r²SCAN gives PtSrGe2Si [I4mm] an interband ε2 (3 eV) of 19 and an interband ε2 (5 eV) of 8.1.
r²SCAN gives Rh3SnBi2 [Cmcm] an interband ε2 (3 eV) of 11 and an interband ε2 (5 eV) of 9.0.
r²SCAN gives Rh4Zn3Sn [P4/mmm] an interband ε2 (0.5 eV) of 16, an interband ε2 (0.75 eV) of 16, an interband ε2 (1 eV) of 17, an interband ε2 (1.25 eV) of 17, an interband ε2 (1.5 eV) of 18 and an interband ε2 (2 eV) of 18.
r²SCAN gives GaIrBa [P63/mmc] an interband ε2 (0.5 eV) of 49, an interband ε2 (0.75 eV) of 40, an interband ε2 (1 eV) of 24, an interband ε2 (1.25 eV) of 15, an interband ε2 (1.5 eV) of 11 and an interband ε2 (2 eV) of 29.
r²SCAN predicts that Mg3Au [P63/mmc] has an interband ε2 (0.5 eV) of 37, an interband ε2 (0.75 eV) of 20, an interband ε2 (1 eV) of 21, an interband ε2 (1.25 eV) of 18, an interband ε2 (1.5 eV) of 28 and an interband ε2 (2 eV) of 23.
r²SCAN predicts that Al5Ag2Ca [Immm] has an interband ε2 (3 eV) of 18 and an interband ε2 (5 eV) of 3.3.
r²SCAN gives In5IrPr [P4/mmm] an interband ε2 (3 eV) of 15 and an interband ε2 (5 eV) of 7.4.
r²SCAN predicts that Al5Pt3Mg2 [Cmc21] has an interband ε2 (0.5 eV) of 132, an interband ε2 (0.75 eV) of 72, an interband ε2 (1 eV) of 51, an interband ε2 (1.25 eV) of 35, an interband ε2 (1.5 eV) of 24 and an interband ε2 (2 eV) of 19.
r²SCAN gives WIr2 [Cmcm] an interband ε2 (3 eV) of 29 and an interband ε2 (5 eV) of 14.